Computed values

B2PN (Pm, No. 6) by r2SCAN+rVV10 => unit-cell volume (Z = 4) 200.1 Å³
stannite-type ZnCu2SiTe4 by r²SCAN => cell volume V (16 atoms) 425.4 Å³, volume per atom 26.59 Å³
C30H22Co2N4O10 (P-1) by r2SCAN+rVV10 => conventional cell volume 607.2 Å³, number of atoms in the cell 68
NiYGe (P63/mmc, No. 194) by r²SCAN => volume of the unit cell 111.3 Å³, number of formula units Z 2, volume per atom 18.55 Å³
La2Zn2AlGa (Cm) by HSE12s => cell volume (12 atoms) 279.3 Å³
Heusler ZrNi2Ga (Fm-3m) by HSE06 => unit cell volume 223.1 Å³, number of atoms in the cell 16
NdLa3O6 (R-3, No. 148) by HSE06 => unit cell volume (hexagonal axes) 1084 Å³, number of atoms in the cell 60
IAtCl2 (P-1, No. 2) by PET-MAD-S 1.6+D3(BJ) (machine-learned potential) => cell volume V 278.6 Å³, number of atoms in the cell 8
Bi2Co2O5 (I-4) by r2SCAN+U+rVV10 => unit-cell volume (36 atoms) 547.9 Å³
Sr2As2O2S3 (C2/m) by HSE06 => cell volume V 366.8 Å³, number of atoms in the cell 18
InB6N4As3 (Imm2) by GGA-PBEsol => volume of the unit cell 284.8 Å³, number of formula units Z 2, volume per atom 10.17 Å³
ordered AgZnIn0.25Ga0.75 (P3m1, No. 156) by GGA-PBEsol => conventional cell volume 198.9 Å³, number of atoms in the cell 12, volume per atom 16.57 Å³
Co2FeCr (Ama2, No. 40) by r²SCAN => cell volume V (16 atoms) 183.7 Å³
LuAs2P3 (P21/m, No. 11) by r²SCAN => cell volume (Z = 2) 251.0 Å³
Gd3B2N4 (Immm) by r²SCAN => conventional cell volume 222.7 Å³, number of formula units Z 2
B1 lanthanum monoarsenide by PET-OMAD-S (machine-learned potential) => unit cell volume 231.3 Å³, number of atoms in the cell 8
Zr2RhTe4 (C2/m, No. 12) by r2SCAN+rVV10 => volume of the conventional unit cell (Z = 2) 351.0 Å³
MnGa4CuSe8 (R3m, No. 160) by SevenNet-0 (machine-learned potential) => unit-cell volume (hexagonal axes) 923.4 Å³, number of formula units Z 3
Si2Ge (P63/mmc, No. 194) by GGA-PBEsol => volume of the conventional unit cell (6 atoms) 95.17 Å³
Ag6InLiO4 (R-3m, No. 166) by r²SCAN => unit cell volume (hexagonal axes) 647.5 Å³, number of atoms in the cell 36, volume per atom 17.99 Å³
ZrAgScSe4 (Imma, No. 74) by GGA-PBEsol => unit cell volume 682.0 Å³, number of atoms in the cell 28
Zn2SiS4 (C2, No. 5) by r²SCAN => cell volume 866.9 Å³, number of atoms in the cell 42
In3ZrN4 (Pm-3m, No. 221) by GGA-PBEsol => unit-cell volume (Z = 1) 101.7 Å³
AlGa3N2Sb2 (Cm, No. 8) by HSE06 => cell volume 322.0 Å³, number of formula units Z 2